Computed values

Ge2Se5 (C2) | r2SCAN+rVV10 | crystal density 4.73 g/cm^3 | energy above the convex hull of competing phases 16 meV/atom | energy of cohesion 3.33 eV per atom
Co19Ir5 (P-6m2) | r2SCAN | crystal density 12.40 g/cm^3 | energy of cohesion 5.21 eV per atom | N(EF) 0.77 per eV per atom